Calculations on ScS (P63/mmc) with r²SCAN+rVV10 yield a bulk modulus of 108 GPa.
Calculations on orthorhombic OsMnZr (Imma) with r2SCAN meta-GGA yield a bulk modulus of 181 GPa.
With r2SCAN meta-GGA, we obtain for cubic Sn12Au4Ba (Im-3) a bulk modulus of 67 GPa.
Calculations on trigonal ZnMgS2 (P3m1) with r2SCAN meta-GGA yield a bulk modulus of 68 GPa.
Calculations on tetragonal Nb5Si2Sb (I4/mcm) with r2SCAN meta-GGA yield a bulk modulus of 188 GPa.
Calculations on orthorhombic AlYSr2S5 (Cmc2_1) with r2SCAN meta-GGA yield a bulk modulus of 49 GPa.
With MACE-MPA-0 (machine-learned potential), we obtain for rhombohedral Co2Ru3Os3Sc4 (R-3m) (1/1 SL) a bulk modulus of 199 GPa.
Calculations on orthorhombic SnCdAsP (I2_12_12_1) with r²SCAN+rVV10 yield a bulk modulus of 62 GPa.